Simulation summary

When triclinic Ag3InF8 in P1 is calculated with r2SCAN, the elastic stiffness C44 is 9.1 GPa, the elastic stiffness C55 is 7.8 GPa, the elastic stiffness C66 is 7.5 GPa, the elastic stiffness C14 is -0.1 GPa, the elastic stiffness C15 is 3.1 GPa and the elastic stiffness C16 is -0.2 GPa. When BaSr2F8 in Immm is calculated with r2SCAN, the elastic stiffness C44 is 37.0 GPa, the elastic stiffness C55 is 12.2 GPa and the elastic stiffness C66 is 40.5 GPa. When monoclinic Sr2Ti6O13 in C2/m is calculated with r2SCAN+U, the elastic stiffness C11 is 155 GPa, the elastic stiffness C12 is 93.8 GPa, the elastic stiffness C13 is 86.1 GPa, the elastic stiffness C22 is 320 GPa, the elastic stiffness C23 is 88.1 GPa and the elastic stiffness C33 is 268 GPa. We ran r2SCAN on hexagonal BaGa(BO3)F2 in P63/m and found that its elastic stiffness C11 is 169 GPa, its elastic stiffness C12 is 76.9 GPa, its elastic stiffness C13 is 40.8 GPa, its elastic stiffness C33 is 91.8 GPa and its elastic stiffness C44 is 41.0 GPa. We ran r2SCAN on BiVO4 in C2 and found that its elastic stiffness C46 is -4.8 GPa. We ran r2SCAN on tetragonal YTiAsO in P4/nmm and found that its elastic stiffness C11 is 172 GPa, its elastic stiffness C12 is 75.7 GPa, its elastic stiffness C13 is 56.5 GPa, its elastic stiffness C33 is 136 GPa, its elastic stiffness C44 is 38.2 GPa and its elastic stiffness C66 is 68.0 GPa. When monoclinic Sr3Pt2In3 in C2/m is calculated with r2SCAN, the elastic stiffness C44 is 21.9 GPa, the elastic stiffness C55 is 12.9 GPa, the elastic stiffness C66 is 41.0 GPa, the elastic stiffness C15 is 2.5 GPa, the elastic stiffness C25 is 1.1 GPa and the elastic stiffness C35 is -4.5 GPa. When BiRh3O6 in Cmmm is calculated with r2SCAN, the elastic stiffness C11 is 396 GPa, the elastic stiffness C12 is 167 GPa, the elastic stiffness C13 is 124 GPa, the elastic stiffness C22 is 367 GPa, the elastic stiffness C23 is 158 GPa and the elastic stiffness C33 is 293 GPa. When hexagonal YZr11 in P6/mmm is calculated with r2SCAN, the elastic stiffness C11 is 124 GPa, the elastic stiffness C12 is 76.3 GPa, the elastic stiffness C13 is 47.6 GPa, the elastic stiffness C33 is 155 GPa and the elastic stiffness C44 is 37.1 GPa. We ran r2SCAN on CaLa14Al in P4/mmm and found that its elastic stiffness C11 is 44.5 GPa, its elastic stiffness C12 is 5.1 GPa, its elastic stiffness C13 is 18.1 GPa, its elastic stiffness C33 is 37.2 GPa, its elastic stiffness C44 is 23.9 GPa and its elastic stiffness C66 is 9.8 GPa. When YZn11Al in C2/m is calculated with r2SCAN, the elastic stiffness C44 is 83.1 GPa, the elastic stiffness C55 is 69.0 GPa, the elastic stiffness C66 is 67.6 GPa, the elastic stiffness C15 is 0.9 GPa, the elastic stiffness C25 is -0.6 GPa and the elastic stiffness C35 is -1.4 GPa. We ran r2SCAN on Ti3AuO in Cmcm and found that its elastic stiffness C44 is 80.2 GPa, its elastic stiffness C55 is 85.2 GPa and its elastic stiffness C66 is 84.7 GPa.